Calculated properties

Formula; Symmetry; Case; Functional; Remark; Result
γ-TiCu; No. 129; -; r²SCAN; -; "basal-plane resistivity scaling figure of merit (ρ_0λ) 9.825 10⁻¹⁶ Ω m²; ρλ figure of merit for c-axis transport 16.26 10⁻¹⁶ Ω m²"
ordered In0.5Al0.5Te; No. 140; -; HSEsol; -; theoretical E_g 0.07 eV
antifluorite Na2Se; -; at 0.5 GPa; LDA; doubtful; hole conductivity effective mass (directional harmonic mean) 0.698 m_0
BaPd2Ge; No. 194; -; r²SCAN; -; ΔH_f -0.68 eV/atom